First-principles data

We ran GGA-PBEsol on HfSiO4 (hafnium orthosilicate) (I41/amd) and found that its unit cell volume (24 atoms) is 258.4 Å³.

We ran r2SCAN+rVV10 on TlSe-type thallium indium diselenide and found that its conventional cell volume (Z = 4) is 445.6 Å³.

We ran r²SCAN on PbHgGdNa (F-43m) and found that its conventional cell volume is 423.7 Å³ and its number of formula units Z is 4.

When Mo4Eu2O15 (P-1) is calculated with r²SCAN, the cell volume (Z = 3) is 968.3 Å³ and the volume per atom is 15.37 Å³.